DFT results

crystal  space group  theory  calculated E_gap with SO coupling [eV]
Ba2Zn3Bi4  Cmce  r2SCAN+rVV10  0.00